Simulation summary

Pd₃P in contact with AlN (0001) | r²SCAN with HSE06 band edges (remark: this method failed its lab check) | n-type Schottky barrier 2.75 eV | p-type Schottky barrier 2.86 eV
Fm-3m Ag(100) on Pnma SrIn2O4(100) | r²SCAN+rVV10 with HSE06 band edges (remark: this method failed a lab check: a barrier's change between two metals on one substrate) | n-type Schottky barrier 1.00 eV | p-type Schottky barrier 2.49 eV
1L-phosphorene supported on Ti (101̄0) | r²SCAN+rVV10 with HSE06 band edges (remark: the sheet didn't stay whole; this method failed a lab check: a barrier's change between two contacts, against spectra) | n-type Schottky barrier 1.06 eV | p-type Schottky barrier 0.459 eV
MoC (101̄0) [P6̄m2]/AlAs (110) [F4̄3m] stack | r²SCAN+rVV10 with HSE06 band edges (remark: this method failed a lab check: a barrier's change between two metals on one substrate) | n-type Schottky barrier 0.526 eV | p-type Schottky barrier 1.45 eV